Within BEEF-vdW, ZnGaSn intermetallic in Fmmm, no. 69 is found to have a volume of the conventional unit cell of 536.4 Å³ and a number of atoms in the cell of 24.
Within LAK, scandium indium nitride (Sc2InN3) in P-3m1, no. 164 is found to have a volume of the unit cell of 72.74 Å³ and a number of formula units Z of 1.
niobium gallium carbide (Nb2GaC) in R-3m, no. 166 was studied in SevenNet-0 (machine-learned potential), where its conventional cell volume (hexagonal axes) equals 178.0 Å³ and its number of formula units Z equals 3.
Within vdW-DF-cx, titanium niobium antimonide (TiNbSb) in P4/nmm, no. 129 is found to have a volume of the conventional unit cell (6 atoms) of 111.1 Å³ and a volume per atom of 18.52 Å³.
Ag5Te3 in I4/mcm was studied in r2SCAN+rVV10, where its unit cell volume (32 atoms) equals 779.5 Å³.
Within rigid-ion Morse (force field), O8Si2SnZr in P3m1, no. 156 is found to have a volume of the unit cell of 277.0 Å³ and a number of atoms in the cell of 12.
lead titanium sulfide (PbTiS2) in R-3m, no. 166 was studied in r²SCAN, where its volume of the conventional unit cell (hexagonal axes) equals 270.5 Å³ and its number of atoms in the cell equals 12.
As2La6SbTe3 in C2/m, no. 12 was studied in r²SCAN, where its volume of the unit cell equals 788.4 Å³ and its number of formula units Z equals 2.
magnesium scandium germanide (Mg2ScGe) in P4/mmm, no. 123 was studied in r²SCAN, where its cell volume (4 atoms) equals 77.45 Å³.
Within r²SCAN, NaLiCu2O4 in P-1 is found to have a cell volume of 83.04 Å³ and a number of formula units Z of 1.
Within r2SCAN+rVV10, EuHI in P4/nmm, no. 129 is found to have a cell volume V (6 atoms) of 147.5 Å³.
Within PET-OMAD-S (machine-learned potential), BaCaCdAg in Amm2 is found to have a conventional cell volume (8 atoms) of 256.6 Å³.
yttrium beryllium oxide (Y2BeO4) in Pnma, no. 62 was studied in r²SCAN, where its unit cell volume equals 363.7 Å³, its number of atoms in the cell equals 28 and its volume per atom equals 12.99 Å³.
Within LDA, lead germanide (PbGe3) in P3m1, no. 156 is found to have a cell volume of 101.6 Å³ and a number of formula units Z of 1.
Within rev-vdW-DF2, SSe3SnZr in P3m1, no. 156 is found to have a unit cell volume (Z = 1) of 150.8 Å³ and a volume per atom of 25.14 Å³.
Within WC, silver sulfide (Ag2S) in Pn-3m, no. 224 is found to have a volume of the unit cell of 150.8 Å³ and a number of atoms in the cell of 6.